Simulation summary

With r²SCAN+rVV10, we obtain for RbOH [Cmc21] a volume per atom of 15.2 Å³/atom.
With r²SCAN+U, with Eu²⁺ and U = 5 eV, we obtain for SrEuS2O6 [Pm, no. 6] a position of the lowest unoccupied 4f level (r2SCAN+U) of 12.3 eV and a top of the occupied 4f states (r2SCAN+U) of 1.5 eV.
With r²SCAN+rVV10, we obtain for CsRhSnO4 [Pmmn] a bulk modulus B of 79 GPa.
With r²SCAN+U+rVV10, we obtain for PdMnCs2Cl6 [I4/mmm, no. 139] a maximum magnetic moment on an individual atom of 4.30 μ_B, a saturation magnetization of 0.00 T and a min(E_non-FM) − EFM of -24 meV per magnetic atom.
With PET-OMat-S+D3(BJ) (machine-learned potential), we obtain for a 2D sheet of BiSbI6 [R3, no. 146] (1 layer) an energy of cleavage of 0.20 J/m².
Calculations on Th4BaP5 [R-3m, no. 166] with r²SCAN, for the best-conducting or the mean polarisation yield a lowest plasmon resonance energy (max-conductivity or avg. polarization) of 1.36 eV.
With GGA-PBE, we obtain for LaY3O6 [P3m1] a calculated maximum bandgap in the neighbourhood of the Fermi energy of 4.033 eV and a calculated energy of the lowest unoccupied state relative to the highest occupied state of 4.033 eV.
Calculations on Cr3PbO6 [C2/m, no. 12] with r²SCAN+rVV10 yield a volume per atom of 12.8 Å³/atom.
Calculations on the B2NP(11-20) surface [R3m, no. 160] (8.7 Å film) with HSE06@PBE yield a calculated Eg (direct) of 1.874 eV.
With r²SCAN, from the optical spectrum, we obtain for Sn2CuLi5 [I-42d, no. 122] a plasma frequency ωp of the free electrons of 5.27 eV.
Calculations on ZnMgB2O5 [P-1, no. 2] with r²SCAN+rVV10 yield a bulk modulus B of 135 GPa.
With GGA-PBEsol, we obtain for the (10-10) surface of Cu2Al3 [P-3m1] (3.6 Å film) a work function Φ of 4.21 eV.